Calculated properties

Mg₆Zn₂Sn in Immm by r2SCAN => E_above_hull 73 meV atom⁻¹, E_coh per atom 1.90 eV/atom, D(EF) 0.36 per eV per atom, bare Sommerfeld coefficient 7.65 mJ/(mol K²), density 3.48 g/cm3, SOC-corrected formation energy -0.069 eV/atom
CsKCa₂Sb₂ in P4mm by r2SCAN+rVV10 => vib. entropy (50 K) 57.6 J/(mol K), vib. entropy (100 K) 128.4 J/(mol K), vib. entropy (200 K) 220.2 J/(mol K), vib. entropy (298 K) 277.2 J/(mol K), vib. entropy (600 K) 380.4 J/(mol K), vib. entropy (1000 K) 456.6 J/(mol K)
Ca₂Ni₄AlGe₃ in P4̄m2 by r2SCAN => E_above_hull 50 meV atom⁻¹, E_coh per atom 4.34 eV/atom, D(EF) 0.61 per eV per atom, bare Sommerfeld coefficient 14.4 mJ/(mol K²), density 5.77 g/cm3
C4H14F5N2Sc in Ibam by r2SCAN+rVV10 => vib. entropy (50 K) 34 J/(mol K), vib. entropy (100 K) 96 J/(mol K), vib. entropy (200 K) 213 J/(mol K), vib. entropy (298 K) 307 J/(mol K), vib. entropy (600 K) 533 J/(mol K), vib. entropy (1000 K) 759 J/(mol K)
amorphous Fe₀.₇₄Si₀.₁₄Zr₀.₁₂ by r2SCAN (remark: a learned potential made the glass) => vibrational entropy at 300 K 3.46 k_B per atom, zero-point energy per atom 38.5 meV atom⁻¹
SrLaRh in R-3m by r2SCAN+rVV10 => E_above_hull 127 meV atom⁻¹, E_coh per atom 4.39 eV/atom, D(EF) 0.46 per eV per atom, bare Sommerfeld coefficient 3.27 mJ/(mol K²), density 5.28 g/cm3
Zr₃Co₂Ga₄ in P6̄ by r2SCAN => E_above_hull 0.0 meV atom⁻¹, E_coh per atom 4.79 eV/atom, D(EF) 0.43 per eV per atom, bare Sommerfeld coefficient 9.00 mJ/(mol K²), density 7.69 g/cm3
beta-Ag₂Se by r2SCAN => softest optical mode frequency at q = 0 (negative if unstable) 28.55 1/cm, average linear CTE at 300 K 17.69 ppm/K, Grüneisen constant γ at 300 K 1.678, heat capacity at 300 K under constant pressure 75.30 J/(mol K), standard entropy at 298.15 K 148.47 J/(mol K) [experiment: linear thermal expansion coefficient = 31.8 10⁻⁶/K (orthorhombic, 295 to 373 K, average over axes, X-ray diffraction), heat capacity = 82.74 J/(mol K) (single crystal, 295.3 K), standard entropy = 150.71 J/(mol K) (298 K)]